Calculated properties

| formula | symmetry | theory | remark | result |
|---|---|---|---|---|
| In3NbO4 | Imm2 | DFT (r2SCAN) | doubtful | direction-averaged hole mass m_h (harmonic mean) 0.743 mₑ |
| Sr2Ge2Se5 | P21/c | r2SCAN+rVV10 | - | Ge 4s orbital occupancy per atom 1.3; occupied Ge 4s band centre relative to the VBM -9.02 eV; Ge 4p orbital occupancy per atom 2.3; Se 4p orbital occupancy per atom 4.8; occupied Se 4p band centre relative to the VBM -1.92 eV |
| Y2HfCo2 | Immm | DFT (r2SCAN) | - | ρλ along the worst axis 39.2 ×10⁻¹⁶ Ω m² |
| ZnAuF6 | R-3 | DFT (r2SCAN) | - | mean Bader effective charge Q_B of Zn 1.58 e; mean Bader effective charge Q_B of Au 1.93 e; mean Bader effective charge Q_B of F -0.59 e |